DFT results

Formula & Space group & Method & Remark & Electron effective mass [m_e] \\
\hline
hexagonal Y(CO$_{3}$)F (yttrium fluorocarbonate) & P$\bar{6}$2m, hexagonal & DFT (r2SCAN) & - & 2.10 \\
CS2 & P42/mnm & PBEsol+D3 & - & 0.97 \\
rhombohedral Ba$_{2}$AgO$_{2}$F & R$\bar{3}$m, rhombohedral & TASK & doubtful & 1.19 \\
monoclinic Ag$_{2}$MnF$_{5}$ & C2/c, monoclinic & r2SCAN+U & - & 9.00 \\
Ba2Cd2O2TeSe & P3m1 & r2SCAN+rVV10 & - & 0.25 \\
monoclinic BiF$_{5}$ (bismuth pentafluoride) & C2/c, monoclinic & r2SCAN+rVV10 & - & 0.97 \\
orthorhombic BaCaZnP$_{2}$ & Cmc2$_{1}$, orthorhombic & PBEsol+D3 & - & 0.32 \\
monoclinic Li$_{2}$PtO$_{3}$ (lithium platinate) & C2/m, monoclinic & DFT (r2SCAN) & - & 1.50 \\